DFT results

At the HSE06 level, MgMo2O4 [Fd-3m] shows a unit-cell volume of 651.8 Å³ and a number of atoms in the cell of 56.
At the PBEsol level, InGaN2 [Pmc21] shows a unit-cell volume of 106.4 Å³ and a number of formula units Z of 2.
According to PBEsol, Al2BP3 [I-4m2] has a unit-cell volume of 206.8 Å³ and a number of atoms in the cell of 12.
At the SevenNet-0 (machine-learned potential) level, VWZn [P3m1] shows a unit-cell volume (3 atoms) of 44.00 Å³.
At the SevenNet-0 (machine-learned potential) level, Al2Ga2P3As [P3m1] shows a unit-cell volume of 172.3 Å³, a number of formula units Z of 1 and a volume per atom of 21.54 Å³.
At the SevenNet-0 (machine-learned potential) level, ordered WSi1.5Ge0.5 [Amm2] shows a unit-cell volume (12 atoms) of 169.5 Å³.
According to PBE, Fe2NiB3 [Cmcm] has a unit-cell volume of 190.5 Å³, a number of formula units Z of 4 and a volume per atom of 7.936 Å³.
At the rVV10 level, GeBi4Te7 [P-3m1] shows a unit-cell volume of 417.3 Å³ and a number of formula units Z of 1.
At the PBEsol level, Li2ICl [P4/mmm] shows a unit-cell volume of 86.17 Å³, a number of formula units Z of 1 and a volume per atom of 21.54 Å³.
At the PET-OMat-S (machine-learned potential) level, ordered In0.625Ga0.375Te [C2] shows a unit-cell volume of 1035 Å³ and a number of atoms in the cell of 32.
According to r²SCAN, Ti4AuZn [P4/mmm] has a unit-cell volume of 99.00 Å³ and a number of atoms in the cell of 6.
According to r²SCAN, Y3Ni6Zn5 [Immm] has a unit-cell volume of 434.0 Å³, a number of formula units Z of 2 and a volume per atom of 15.50 Å³.
At the SevenNet-l3i5 (machine-learned potential) level, Y2NiZn [P4/mmm] shows a unit-cell volume (4 atoms) of 84.77 Å³ and a volume per atom of 21.19 Å³.
According to r²SCAN, LiPaO3 [Immm] has a unit-cell volume of 239.2 Å³ and a number of atoms in the cell of 20.
According to r²SCAN, NpPuO4 [R-3m] has a unit-cell volume (hexagonal axes) of 238.0 Å³ and a number of atoms in the cell of 18.
At the r²SCAN level, LiTaO2F2 [P21/c] shows a unit-cell volume (Z = 4) of 271.4 Å³.